DFT results

With r²SCAN, we obtain for Sc3AgIn2 [P4/mmm] a volume scaling exponent of the magnetic moment of 0.48 and an incompressibility K of 76.4 GPa. Calculations on Sc2Mn2Ge2C [No. 12] with r²SCAN yield a volume scaling exponent of the magnetic moment of 1.57 and an incompressibility K of 102 GPa.